Simulation summary

When O12 V5 [C2, monoclinic] is calculated with r²SCAN+U, the θ_CW is -13 K. We ran r²SCAN+U on H2 O6 P2 Rb1 V1 [Cmc21, orthorhombic] and found that its θ_CW is -2.4 K. We ran r²SCAN+U on Fe1 O4 Rh1 Zn1 [Imma, orthorhombic] and found that its θ_CW is 13 K. When At2 Gd2 Ge1 [P-3m1, trigonal] is calculated with r²SCAN+rVV10, the θ_CW is -72 K.